{"compound": "Mg6S5Te", "space_group": "C2", "method": "PBEsol", "cell volume [Å³]": 577.9, "number of atoms in the cell": 24}
{"compound": "HfZr3Mo2Si4", "space_group": "Imma", "method": "r2SCAN", "cell volume [Å³]": 679.3, "number of formula units Z": 4}
{"compound": "TaW3SSe7", "space_group": "P3m1", "method": "r2SCAN+D3(BJ)", "cell volume (12 atoms) [Å³]": 246.8}
{"compound": "NbCu6Al5", "space_group": "Cmmm", "method": "r2SCAN+rVV10+SOC", "cell volume [Å³]": 318.8, "number of formula units Z": 2}
{"compound": "In2GaP3", "space_group": "P3m1", "method": "r2SCAN", "cell volume [Å³]": 143.3, "number of formula units Z": 1}
{"compound": "Pb2Si4C5Ge", "space_group": "Cm", "method": "PET-OMAD-S (machine-learned potential)", "remark": "doubtful: the cells may differ in a second way, such as a distortion that only some of them made, so their differences needn't come from the stated change", "cell volume (24 atoms) [Å³]": 418.3}
{"compound": "NaCu7Sb8F48", "space_group": "Fm-3m", "method": "r2SCAN", "cell volume [Å³]": 4242, "number of formula units Z": 4}
{"compound": "WOCl2", "space_group": "C2/c", "method": "r2SCAN+U", "cell volume (Z = 8) [Å³]": 779.5}
{"compound": "Na3Tl(PO4)2", "space_group": "C2/m", "method": "r2SCAN", "cell volume [Å³]": 340.5, "number of formula units Z": 2}
{"compound": "Sc3In2N5", "space_group": "C2/m", "method": "PET-MAD-S 1.6 (machine-learned potential)", "cell volume [Å³]": 236.3, "number of formula units Z": 2, "volume per atom [Å³]": 11.82}
{"compound": "SrCuGe3", "space_group": "Fmm2", "method": "HSE06", "cell volume (20 atoms) [Å³]": 403.1}
{"compound": "BiSb3Nb4O16", "space_group": "P1", "method": "PBEsol", "remark": "doubtful: the cell isn't fully relaxed", "cell volume (24 atoms) [Å³]": 324.8}